Formula	Symmetry	Theory	Result
TaTiSc$_{3}$	Pnma	DFT (r2SCAN)	conventional cell volume 432.2 Å³; number of formula units Z 4; volume per atom 21.61 Å³
Fe$_{3}$PdMn$_{3}$	R3	PET-OMat-S (machine-learned potential)	volume of the conventional unit cell (hexagonal axes, 21 atoms) 256.3 Å³
Cd$_{3}$BeO$_{4}$	I$\bar{4}$2m	MACE-MPA-0 (machine-learned potential)	unit cell volume (Z = 2) 218.4 Å³; volume per atom 13.65 Å³
Mg2CdCo3O6	P3m1	DFT-PBE	unit-cell volume (Z = 1) 122.3 Å³
NiFeCaSi$_{2}$	C2	DFT (r2SCAN)	unit-cell volume 451.4 Å³; number of formula units Z 6
beta-Si$_{3}$N$_{4}$	-	RPBE	unit-cell volume (14 atoms) 151.1 Å³; volume per atom 10.79 Å³
AlV$_{3}$	Pm$\bar{3}$n	DFT (r2SCAN)	unit cell volume (8 atoms) 109.6 Å³
Mg$_{3}$TeSe$_{2}$	Cc	r2SCAN+rVV10	volume of the unit cell (24 atoms) 677.5 Å³